Calculated properties

HfTiN (C2/m)
functional: r2SCAN
energy above the ground-state hull: 36 meV atom⁻¹
E$_{coh}$ per atom: 6.65 eV atom⁻¹
DOS at E$_F$: 0.77 per eV per atom
bare electronic specific heat coefficient γ: 5.43 mJ/(mol K²)
crystallographic density D$_x$: 9.53 g/cc
E$_{form}$ (SOC): -1.377 eV atom⁻¹

Rb4PaNp3S8 (R-3m)
functional: r²SCAN+rVV10
energy above the ground-state hull: 13 meV atom⁻¹
E$_{coh}$ per atom: 4.97 eV atom⁻¹
DOS at E$_F$: 0.29 per eV per atom
bare electronic specific heat coefficient γ: 10.9 mJ/(mol K²)
crystallographic density D$_x$: 5.69 g/cc
E$_{form}$ (SOC): -1.808 eV atom⁻¹

Ti3FeCo2 (P4/mmm)
functional: r2SCAN
energy above the ground-state hull: 2 meV atom⁻¹
E$_{coh}$ per atom: 5.05 eV atom⁻¹
DOS at E$_F$: 0.48 per eV per atom
bare electronic specific heat coefficient γ: 6.78 mJ/(mol K²)
crystallographic density D$_x$: 6.60 g/cc

ZnGa$_4$ (P4/mmm)
functional: r2SCAN
energy above the ground-state hull: 98 meV atom⁻¹
E$_{coh}$ per atom: 2.47 eV atom⁻¹
DOS at E$_F$: 0.39 per eV per atom
bare electronic specific heat coefficient γ: 4.55 mJ/(mol K²)
crystallographic density D$_x$: 6.18 g/cc